Simulation summary

Formula  Symmetry  Functional  Result
NbPSc  Pnma  r2SCAN  EFG V_zz (Sc) 0.57 ×10²¹ V/m²; asymmetry parameter η of the Sc EFG tensor 0.92; absolute value of eQV_zz/h at the scandium nucleus 3.02 MHz; highest ν_NQR(Sc) 0.588 MHz; EFG V_zz (Nb) -2.08 ×10²¹ V/m²; asymmetry parameter η of the Nb EFG tensor 0.40
Mg2Sn4Sr  C2/c  r2SCAN  EFG V_zz (Sr) -2.29 ×10²¹ V/m²; asymmetry parameter η of the Sr EFG tensor 0.90; absolute value of eQV_zz/h at the strontium nucleus 16.9 MHz; highest ν_NQR(Sr) 2.62 MHz; EFG V_zz (Mg) -0.54 ×10²¹ V/m²; asymmetry parameter η of the Mg EFG tensor 0.72